DFT results

r2SCAN meta-GGA predicts that monoclinic La8AuGa2 (#12) has a bulk modulus of 38 GPa.
r2SCAN meta-GGA predicts that Mg2AlO2(BO3) (Pbam) (at 600 K) has a frequency below which heat is carried in 100 nm grains (50%) of 174 cm-1 and a frequency below which heat is carried in 100 nm grains (90%) of 394 cm-1.
MACE-MPA-0 (machine-learned potential) gives NaSr2InBr6 (R3) a formation energy of -1.87 eV/atom.
rVV10 predicts that triclinic C10F22 (#2) has a formation energy of -1.49 eV/atom.
r2SCAN meta-GGA gives Y3Co8 (Im-3m) a volume of 15.3 Å³/atom.
r2SCAN meta-GGA gives monoclinic Ti3Ta2Co2 (#12) a states at Fermi level with spin-orbit coupling of 0.58 per eV per atom and a cohesive energy with spin-orbit coupling of 5.60 eV/atom.
r2SCAN meta-GGA predicts that IrCu5Ga2 (Pbam) has a resistivity times mean free path along worst axis of 20.1 ×10⁻¹⁶ Ω m².
r2SCAN meta-GGA predicts that orthorhombic SrCa2Ag (#63) has a log moment slope with log volume of -0.34 and a hydrostatic bulk modulus of 20.7 GPa.
r2SCAN meta-GGA predicts that NaBa2AgO4 (P4/mmm) has a mean on site force constant (Na) of 69 N/m, a mean on site force constant (Ag) of 364 N/m, a mean on site force constant (Ba) of 96 N/m and a mean on site force constant (O) of 126 N/m.
r²SCAN+rVV10 with HSE06 band edges gives a zircon-type CaCrO4 (110)/hexagonal ZnO (10-10) heterostructure a valence offset (film less substrate) of -1.43 eV and a conduction offset (film less substrate) of -0.39 eV.
r²SCAN+rVV10 gives amorphous SiSrMgOx (Si:Sr:Mg = 77:14:9) (remark: a learned potential made the glass) a Cahill-Pohl minimum thermal conductivity at 300 K of 0.98 W/(m K), a Cahill-Pohl minimum thermal conductivity at high temperature of 1.1 W/(m K), a longitudinal speed of sound of 5.44 km/s and a transverse speed of sound of 3.21 km/s.
As measured, unstrained SrO (Fm-3m) has a refractive index of 1.87 (at 589.3 nm, 293 K). HSE06+BSE gives cubic SrO (#216) (constrained to the BaO lattice) a binding energy of the lowest direct exciton of 0.698 eV, an energy of the lowest bright exciton of 3.075 eV and a refractive index at 589 nm with excitons of 2.092.